Calculated properties

SrPdCd2 [Cmcm] by DFT-r2SCAN (remark: without LO-TO splitting) → highest-frequency Γ mode without LO–TO splitting 144 cm-1
ordered Mg0.25Zn0.75S0.5Te0.5 [Pm] by DFT-PBEsol (remark: without LO-TO splitting) → highest-frequency Γ mode without LO–TO splitting 367 cm-1
HfNi2Si2 [I4/mmm], external pressure of 15 GPa by DFT-HSE06 (remark: without LO-TO splitting) → highest-frequency Γ mode without LO–TO splitting 569 cm-1
Sc2SbBi [P63/mmc], external pressure of 4 GPa by DFT-r2SCAN (remark: without LO-TO splitting) → highest-frequency Γ mode without LO–TO splitting 269 cm-1
Nb3TeBr7 [P3m1] by SevenNet-l3i5+D3(BJ) (machine-learned potential) (remark: without LO-TO splitting) → highest-frequency Γ mode without LO–TO splitting 278 cm-1
Co4Ag3Al [Cm] by MACE-MPA-0 (machine-learned potential) (remark: without LO-TO splitting) → highest-frequency Γ mode without LO–TO splitting 298 cm-1
AuAlS2 [P63/mmc] by r²SCAN+D4 (remark: without LO-TO splitting) → highest-frequency Γ mode without LO–TO splitting 512 cm-1
AgCuAs2O6 [C2/c] by DFT-r2SCAN (remark: without LO-TO splitting) → highest-frequency Γ mode without LO–TO splitting 886 cm-1
ordered Sc0.5Al0.5N [P3m1], external pressure of 5 GPa by DFT-r2SCAN (remark: without LO-TO splitting) → highest-frequency Γ mode without LO–TO splitting 709 cm-1
NaCaIrH6 [F-43m] by DFT-r2SCAN (remark: without LO-TO splitting) → highest-frequency Γ mode without LO–TO splitting 2093 cm-1
Ba2SnS4 [P21/c] by r²SCAN+rVV10 (remark: without LO-TO splitting) → highest-frequency Γ mode without LO–TO splitting 382 cm-1
Sr2ZnF6 [Cmce] by DFT-r2SCAN (remark: has imaginary modes; without LO-TO splitting) → highest-frequency Γ mode without LO–TO splitting 505 cm-1